DFT results

formula & symmetry & functional & remark & result \\
\hline
orthorhombic CsNaHg2S3 & No. 25 & r²SCAN+rVV10 & - & unit cell volume 189.0 Å³; number of formula units Z 1 \\
rhombohedral MgNiO2 & No. 166 & MACE-MPA-0 (machine-learned potential) & - & unit cell volume (hexagonal axes) 116.3 Å³; number of formula units Z 3 \\
orthorhombic TiO2 (titanium dioxide) & No. 62 & DFT (PBE) & - & unit cell volume 203.7 Å³; number of atoms in the cell 12 \\
orthorhombic AlB3N4 & No. 25 & GFN1-xTB (tight binding) & doubtful: it relaxed to a cell whose proportions differ from the given one's by over 8% & unit cell volume (Z = 1) 92.15 Å³ \\
trigonal Ru4Pd & No. 164 & DFT (PBE) & - & unit cell volume 140.6 Å³; number of formula units Z 2; volume per atom 14.06 Å³ \\
trigonal Li2PbF6 (lithium hexafluoroplumbate) & No. 162 & r2SCAN meta-GGA & - & unit cell volume (9 atoms) 101.1 Å³ \\
monoclinic Cd4TeSeS2 & No. 8 & revPBE & - & unit cell volume (16 atoms) 475.0 Å³; volume per atom 29.69 Å³ \\
NaCu4S3O & P3m1 & DFT (PBE) & - & unit cell volume (9 atoms) 145.3 Å³ \\
L11 PtAg & No. 166 & r²SCAN+rVV10 & - & unit cell volume (hexagonal axes, Z = 3) 94.68 Å³ \\
trigonal SrCd2As2 & No. 164 & PET-OMat-S (machine-learned potential) & - & unit cell volume 132.4 Å³; number of atoms in the cell 5; volume per atom 26.48 Å³ \\
orthorhombic LaCuGa2Al & No. 44 & SevenNet-l3i5 (machine-learned potential) & - & unit cell volume 194.2 Å³; number of atoms in the cell 10 \\
tetragonal Na2CuMnF6 & No. 99 & PBE+U & - & unit cell volume 140.3 Å³; number of formula units Z 1 \\
rhombohedral HgIn4As4Se & No. 160 & DFT (PBEsol) & - & unit cell volume (hexagonal axes, 30 atoms) 849.9 Å³ \\
monoclinic Ga3AlP3As & No. 8 & GFN1-xTB (tight binding) & - & unit cell volume 358.5 Å³; number of formula units Z 2 \\
hexagonal NaCaAs & No. 189 & r²SCAN+rVV10 & - & unit cell volume (Z = 3) 215.5 Å³; volume per atom 23.95 Å³ \\
tetragonal TeCl4 (tellurium tetrachloride) & No. 141 & rev-vdW-DF2 & - & unit cell volume 2347 Å³; number of formula units Z 16 \\
Tl4AuI3 & Im-3m & r²SCAN+rVV10 & - & unit cell volume (16 atoms) 540.8 Å³ \\
WMo4Ni & P-1 & DFT (PBEsol) & - & unit cell volume 88.35 Å³; number of atoms in the cell 6 \\
hexagonal HfC (hafnium carbide) & No. 194 & PET-MAD-S 1.6 (machine-learned potential) & - & unit cell volume (4 atoms) 59.68 Å³ \\
orthorhombic YNiC2 & No. 38 & PET-OMAD-S (machine-learned potential) & - & unit cell volume 94.84 Å³; number of atoms in the cell 8; volume per atom 11.85 Å³ \\
hexagonal HfTaN2 & No. 187 & PET-MAD-S 1.6 (machine-learned potential) & - & unit cell volume 43.88 Å³; number of atoms in the cell 4; volume per atom 10.97 Å³ \\
monoclinic BaSr3AsSe2I & No. 6 & B3LYP & - & unit cell volume 287.7 Å³; number of atoms in the cell 8 \\
monoclinic Mg5Ag2 & No. 15 & r2SCAN meta-GGA & - & unit cell volume (28 atoms) 557.8 Å³ \\
CaGe & Cmcm & MACE-MPA-0 (machine-learned potential) & - & unit cell volume (8 atoms) 199.3 Å³ \\
10H-zinc sulfide & - & PET-OMat-S (machine-learned potential) & - & unit cell volume 404.2 Å³; number of formula units Z 10 \\
orthorhombic Co2RuNiCu3 & No. 42 & MACE-MPA-0 (machine-learned potential) & - & unit cell volume 332.5 Å³; number of atoms in the cell 28 \\
tetragonal CaTiPt6 & No. 123 & PET-OMat-S (machine-learned potential) & - & unit cell volume 130.0 Å³; number of atoms in the cell 8 \\
monoclinic AlZr3N5 & No. 12 & r²SCAN+rVV10 & - & unit cell volume 457.2 Å³; number of formula units Z 4 \\
tetragonal Ba2Ca2P2O & No. 139 & mBEEF & - & unit cell volume (14 atoms) 366.3 Å³ \\
tetragonal Tl2MoBr5I & No. 107 & DFT (PBEsol) & - & unit cell volume 558.5 Å³; number of formula units Z 2 \\
tetragonal Ir5Al & No. 123 & HSE06 hybrid DFT & - & unit cell volume (6 atoms) 86.39 Å³ \\
trigonal BiSbSe2Te & No. 156 & r²SCAN+D3(BJ) & - & unit cell volume (5 atoms) 151.8 Å³ \\